Computed values

When Bi₄Pd₁₅Sb (#123) is calculated with DFT-r2SCAN, the imaginary part of the dielectric constant due to interband transitions at 3 eV is 12 and the imaginary part of the dielectric constant due to interband transitions at 5 eV is 7.5. We ran DFT-r2SCAN on GaIn₂Mg₉ (#123) and found that its imaginary part of the dielectric constant due to interband transitions at 3 eV is 6.8 and its imaginary part of the dielectric constant due to interband transitions at 5 eV is 1.1. When Ga₂AgLa (#62) is calculated with DFT-r2SCAN, the imaginary part of the dielectric constant due to interband transitions at 3 eV is 16 and the imaginary part of the dielectric constant due to interband transitions at 5 eV is 6.6. When SnZnIrCa (#36) is calculated with DFT-r2SCAN, the imaginary part of the dielectric constant due to interband transitions at 3 eV is 9.8 and the imaginary part of the dielectric constant due to interband transitions at 5 eV is 6.0. We ran DFT-r2SCAN on Al₂Ni₄TiHf (#123) and found that its imaginary part of the dielectric constant due to interband transitions at 3 eV is 14 and its imaginary part of the dielectric constant due to interband transitions at 5 eV is 11. When MoAs (#187) is calculated with DFT-r2SCAN, the imaginary part of the dielectric constant due to interband transitions at 3 eV is 16 and the imaginary part of the dielectric constant due to interband transitions at 5 eV is 18. When Au₄AgSr (#216) is calculated with DFT-r2SCAN, the imaginary part of the dielectric constant due to interband transitions at 0.5 eV is 51, the imaginary part of the dielectric constant due to interband transitions at 0.75 eV is 28, the imaginary part of the dielectric constant due to interband transitions at 1 eV is 31, the imaginary part of the dielectric constant due to interband transitions at 1.25 eV is 38, the imaginary part of the dielectric constant due to interband transitions at 1.5 eV is 29 and the imaginary part of the dielectric constant due to interband transitions at 2 eV is 10. When Sc2ZnSi2 (C2/m) is calculated with DFT-r2SCAN, the imaginary part of the dielectric constant due to interband transitions at 0.5 eV is 75, the imaginary part of the dielectric constant due to interband transitions at 0.75 eV is 44, the imaginary part of the dielectric constant due to interband transitions at 1 eV is 31, the imaginary part of the dielectric constant due to interband transitions at 1.25 eV is 20, the imaginary part of the dielectric constant due to interband transitions at 1.5 eV is 18 and the imaginary part of the dielectric constant due to interband transitions at 2 eV is 18. We ran DFT-r2SCAN on RhCaSr₂Ba (#123) and found that its imaginary part of the dielectric constant due to interband transitions at 3 eV is 5.5 and its imaginary part of the dielectric constant due to interband transitions at 5 eV is 1.9. We ran DFT-r2SCAN on HfRu₂Si (#63) and found that its imaginary part of the dielectric constant due to interband transitions at 3 eV is 20 and its imaginary part of the dielectric constant due to interband transitions at 5 eV is 12. When CrUS3 (Pnma) is calculated with DFT-r2SCAN, the imaginary part of the dielectric constant due to interband transitions at 3 eV is 5.0 and the imaginary part of the dielectric constant due to interband transitions at 5 eV is 8.1. We ran DFT-r2SCAN on Ta₂Ti₂C₃ (#12) and found that its imaginary part of the dielectric constant due to interband transitions at 3 eV is 13 and its imaginary part of the dielectric constant due to interband transitions at 5 eV is 11. We ran DFT-r2SCAN on Ta₃ZrMg₄N₈ (#166) and found that its imaginary part of the dielectric constant due to interband transitions at 3 eV is 2.7 and its imaginary part of the dielectric constant due to interband transitions at 5 eV is 2.6. When GaTc₂Pa (#123) is calculated with DFT-r2SCAN, the imaginary part of the dielectric constant due to interband transitions at 0.5 eV is 53, the imaginary part of the dielectric constant due to interband transitions at 0.75 eV is 47, the imaginary part of the dielectric constant due to interband transitions at 1 eV is 27, the imaginary part of the dielectric constant due to interband transitions at 1.25 eV is 17, the imaginary part of the dielectric constant due to interband transitions at 1.5 eV is 20 and the imaginary part of the dielectric constant due to interband transitions at 2 eV is 22. When Sn₃CuRu₂Mg₃ (#189) is calculated with DFT-r2SCAN, the imaginary part of the dielectric constant due to interband transitions at 0.5 eV is 40, the imaginary part of the dielectric constant due to interband transitions at 0.75 eV is 47, the imaginary part of the dielectric constant due to interband transitions at 1 eV is 29, the imaginary part of the dielectric constant due to interband transitions at 1.25 eV is 18, the imaginary part of the dielectric constant due to interband transitions at 1.5 eV is 20 and the imaginary part of the dielectric constant due to interband transitions at 2 eV is 16. When CuMg₂Sc (#63) is calculated with DFT-r2SCAN, the imaginary part of the dielectric constant due to interband transitions at 0.5 eV is 76, the imaginary part of the dielectric constant due to interband transitions at 0.75 eV is 72, the imaginary part of the dielectric constant due to interband transitions at 1 eV is 44, the imaginary part of the dielectric constant due to interband transitions at 1.25 eV is 33, the imaginary part of the dielectric constant due to interband transitions at 1.5 eV is 26 and the imaginary part of the dielectric constant due to interband transitions at 2 eV is 15.